DFT results

Within DFT (r2SCAN), Cu2PdAl [F-43m, no. 216] is found to have an avg. Bader charge (Cu) of -0.19 e, an avg. Bader charge (Pd) of -1.38 e and an avg. Bader charge (Al) of 1.75 e.
Within r²SCAN+rVV10, Tl3Ce3PaS8 [R-3m, no. 166] is found to have an avg. Bader charge (Tl) of 0.62 e, an avg. Bader charge (Ce) of 1.87 e, an avg. Bader charge (Pa) of 2.23 e and an avg. Bader charge (S) of -1.21 e.
Within r²SCAN+rVV10, CsLiLa2Te4 [Cmcm] is found to have an avg. Bader charge (Cs) of 0.77 e, an avg. Bader charge (Li) of 0.87 e, an avg. Bader charge (La) of 1.76 e and an avg. Bader charge (Te) of -1.29 e.
Within DFT (r2SCAN), LaP3O9 (lanthanum metaphosphate) [Cc, no. 9] is found to have an avg. Bader charge (La) of 2.38 e, an avg. Bader charge (P) of 3.89 e and an avg. Bader charge (O) of -1.56 e.
Within r²SCAN+rVV10, CsLiCeSe3 [P2_1/m, no. 11] is found to have an avg. Bader charge (Cs) of 0.81 e, an avg. Bader charge (Li) of 0.87 e, an avg. Bader charge (Ce) of 1.85 e and an avg. Bader charge (Se) of -1.17 e.
Within DFT (r2SCAN), NiAs [P-6m2] is found to have an avg. Bader charge (Ni) of 0.15 e and an avg. Bader charge (As) of -0.15 e.
Within DFT (r2SCAN), Eu3GdV4O16 [C222, no. 21] is found to have an avg. Bader charge (Eu) of 2.21 e, an avg. Bader charge (Gd) of 2.25 e, an avg. Bader charge (V) of 2.26 e and an avg. Bader charge (O) of -1.12 e.
Zn(NO3)2·2H2O [P21/c] was studied in r²SCAN+rVV10, where its avg. Bader charge (Zn) equals 1.45 e, its avg. Bader charge (N) equals 0.91 e, its avg. Bader charge (H) equals 0.64 e and its avg. Bader charge (O) equals -0.73 e.
Within DFT (r2SCAN), YOF [Fddd] is found to have an avg. Bader charge (Y) of 2.29 e, an avg. Bader charge (O) of -1.45 e and an avg. Bader charge (F) of -0.84 e.
Within DFT (r2SCAN), TlCd3O4 [Pmn2_1, no. 31] is found to have an avg. Bader charge (Tl) of 1.19 e, an avg. Bader charge (Cd) of 1.17 e and an avg. Bader charge (O) of -1.18 e.
BaGa2AlGe [Imm2, no. 44] was studied in DFT (r2SCAN), where its avg. Bader charge (Ba) equals 1.22 e, its avg. Bader charge (Ga) equals -0.44 e, its avg. Bader charge (Al) equals 0.94 e and its avg. Bader charge (Ge) equals -1.27 e.
HgCrO4 (mercuric chromate) [Cmcm, no. 63] was studied in DFT (r2SCAN), where its avg. Bader charge (Hg) equals 1.29 e, its avg. Bader charge (Cr) equals 2.19 e and its avg. Bader charge (O) equals -0.87 e.
Sc4GaC2S [P-6m2, no. 187] was studied in DFT (r2SCAN), where its avg. Bader charge (Sc) equals 1.71 e, its avg. Bader charge (Ga) equals -1.08 e, its avg. Bader charge (C) equals -2.20 e and its avg. Bader charge (S) equals -1.38 e.
Within DFT (r2SCAN), Ti5In2Ga [I4/mmm, no. 139] is found to have an avg. Bader charge (Ti) of 0.66 e, an avg. Bader charge (In) of -0.84 e and an avg. Bader charge (Ga) of -1.60 e.
C12H12O4 [P-1, no. 2] was studied in r²SCAN+rVV10, where its avg. Bader charge (C) equals 0.32 e, its avg. Bader charge (H) equals 0.07 e and its avg. Bader charge (O) equals -1.16 e.
Ca5La [P-62m, no. 189] was studied in DFT (r2SCAN), where its avg. Bader charge (Ca) equals 0.66 e and its avg. Bader charge (La) equals -3.13 e.
Pd3Se4 [Fd-3m, no. 227] was studied in DFT (r2SCAN), where its avg. Bader charge (Pd) equals 0.24 e and its avg. Bader charge (Se) equals -0.18 e.
Within DFT (r2SCAN), La12ZnSn3 [P4/mmm, no. 123] is found to have an avg. Bader charge (La) of 0.58 e, an avg. Bader charge (Zn) of -1.44 e and an avg. Bader charge (Sn) of -1.84 e.
Within DFT (r2SCAN), ScSe (scandium monoselenide) [P-6m2, no. 187] is found to have an avg. Bader charge (Sc) of 1.48 e and an avg. Bader charge (Se) of -1.48 e.
Within DFT (r2SCAN), Ag7SbSe6 [R3, no. 146] is found to have an avg. Bader charge (Ag) of 0.33 e, an avg. Bader charge (Sb) of 1.18 e and an avg. Bader charge (Se) of -0.58 e.
Within r²SCAN+rVV10, TcBr3 (technetium tribromide) [P6_3/mcm, no. 193] is found to have an avg. Bader charge (Tc) of 1.14 e and an avg. Bader charge (Br) of -0.38 e.
Within DFT (r2SCAN), Ti6Mn5Ir [Immm, no. 71] is found to have an avg. Bader charge (Ti) of 1.21 e, an avg. Bader charge (Mn) of -0.98 e and an avg. Bader charge (Ir) of -2.33 e.
Ca2YSe3 [P-3m1] was studied in r²SCAN+rVV10, where its avg. Bader charge (Ca) equals 1.46 e, its avg. Bader charge (Y) equals 1.76 e and its avg. Bader charge (Se) equals -1.56 e.
Within DFT (r2SCAN), CaScAlSiO6 [C2, no. 5] is found to have an avg. Bader charge (Ca) of 1.63 e, an avg. Bader charge (Sc) of 2.13 e, an avg. Bader charge (Al) of 2.57 e, an avg. Bader charge (Si) of 3.32 e and an avg. Bader charge (O) of -1.61 e.
Pd9Bi2Te [P4/mmm] was studied in DFT (r2SCAN), where its avg. Bader charge (Pd) equals -0.17 e, its avg. Bader charge (Bi) equals 0.68 e and its avg. Bader charge (Te) equals 0.20 e.
Bi3O2(AsO4)2 [P-1, no. 2] was studied in DFT (r2SCAN), where its avg. Bader charge (Bi) equals 2.08 e, its avg. Bader charge (As) equals 2.82 e and its avg. Bader charge (O) equals -1.19 e.
Within DFT (r2SCAN), LaPt3Ge [P4mm, no. 99] is found to have an avg. Bader charge (La) of 1.71 e, an avg. Bader charge (Pt) of -0.73 e and an avg. Bader charge (Ge) of 0.48 e.
YSc2SnB [P4/mmm, no. 123] was studied in DFT (r2SCAN), where its avg. Bader charge (Y) equals 1.59 e, its avg. Bader charge (Sc) equals 1.51 e, its avg. Bader charge (Sn) equals -2.12 e and its avg. Bader charge (B) equals -2.49 e.
Within r²SCAN+rVV10, Ba2Pd3AgSb4 [P-4m2, no. 115] is found to have an avg. Bader charge (Ba) of 1.29 e, an avg. Bader charge (Pd) of -0.62 e, an avg. Bader charge (Ag) of -0.20 e and an avg. Bader charge (Sb) of -0.13 e.
CaZrPt2 [P4/mmm, no. 123] was studied in DFT (r2SCAN), where its avg. Bader charge (Ca) equals 1.38 e, its avg. Bader charge (Zr) equals 1.84 e and its avg. Bader charge (Pt) equals -1.61 e.
Within DFT (r2SCAN), Mg3Au3Al2 [P6_3/mcm, no. 193] is found to have an avg. Bader charge (Mg) of 1.55 e, an avg. Bader charge (Au) of -2.48 e and an avg. Bader charge (Al) of 1.40 e.
K2MoBr4Cl2 [C2/m, no. 12] was studied in r²SCAN+U+rVV10, where its avg. Bader charge (K) equals 0.87 e, its avg. Bader charge (Mo) equals 1.82 e, its avg. Bader charge (Br) equals -0.59 e and its avg. Bader charge (Cl) equals -0.62 e.